{"compound": "Be5Te4S", "space_group": "C2", "method": "r2SCAN+rVV10", "net moment per formula unit [μB]": 0.00}
{"compound": "LaBaF4", "space_group": "P4/mmm", "method": "r²SCAN", "magnetic moment per formula unit [μB]": 0.9}
{"compound": "PbThTeO6", "space_group": "P212121", "method": "PBEsol", "total spin moment [μB/formula unit]": 0.00}
{"compound": "Al2Mg2Te2Se3", "space_group": "P-3m1", "method": "HSE06+D3", "total spin moment [μB/formula unit]": 0.00}
{"compound": "Ga4Ag5Te9", "space_group": "C2", "method": "r²SCAN", "net magnetic moment [μB per formula unit]": 0.00}
{"compound": "Bi5TiAc3", "space_group": "P63/mcm", "method": "r2SCAN+rVV10", "magnetic moment per formula unit [μB]": 0.00}
{"compound": "Ca5P3O12", "space_group": "P63/m", "method": "r²SCAN", "magnetic moment [μB/formula unit]": 0.00}
{"compound": "Ti5As3", "space_group": "P63/mcm", "method": "r²SCAN", "total magnetization [μB per formula unit]": 1.4}
{"compound": "montroydite (HgO)", "space_group": "Pnma", "method": "PBEsol", "total spin moment [μB per formula unit]": 0.00}
{"compound": "FeNi", "space_group": "R-3m", "method": "r²SCAN", "total spin moment [μB/formula unit]": 3.49}
{"compound": "Ta3AlC2", "space_group": "P63/mmc", "method": "r²SCAN", "net moment [μB/formula unit]": 0.00}
{"compound": "La2NiRuGe2", "space_group": "P-4m2", "method": "r²SCAN", "remark": "the magnetic order is undecided", "total magnetic moment [μB per formula unit]": 0.57}
{"compound": "szomolnokite (FeSO4·H2O)", "method": "r2SCAN+U", "remark": "in its own antiferromagnetic order", "total spin moment per formula unit [μB]": 0.00}
{"compound": "Sn3BiTe2", "space_group": "P-3m1", "method": "r2SCAN+rVV10", "magnetic moment [μB per formula unit]": 0.00}
{"compound": "PdCo5", "space_group": "R32", "method": "SCAN", "total magnetic moment [μB/formula unit]": 9.40}
{"compound": "Zr2SrBaO6", "space_group": "Imm2", "method": "r²SCAN", "total magnetic moment [μB per formula unit]": 0.00}
{"compound": "Cu5InTe4", "space_group": "P3m1", "method": "r2SCAN+rVV10", "magnetic moment per formula unit [μB]": 0.00}
{"compound": "gold(I) iodide", "space_group": "P42/ncm", "method": "r2SCAN+rVV10", "total magnetic moment [μB per formula unit]": 0.00}
{"compound": "LaGa2Al2", "space_group": "I4/mmm", "method": "r²SCAN", "net magnetic moment per f.u. [Bohr magnetons]": 0.00}
{"compound": "tetragonal thallium indium diselenide", "space_group": "I4/mcm", "method": "r2SCAN+rVV10", "net moment [μB/formula unit]": 0.00}
{"compound": "Co2CdO3", "space_group": "I-4m2", "method": "PBE", "remark": "not the ground state", "total magnetic moment [μB per formula unit]": 6.00}
{"compound": "thortveitite-type manganese pyrophosphate", "method": "r2SCAN+U", "magnetic moment per formula unit [μB]": 0.00}
{"compound": "MoHf3As6", "space_group": "Pm", "method": "r2SCAN+rVV10", "net magnetic moment per f.u. [Bohr magnetons]": 0.00}
{"compound": "K2MgNiF6", "space_group": "Fm-3m", "method": "r2SCAN+U", "net moment [μB/formula unit]": 0.00}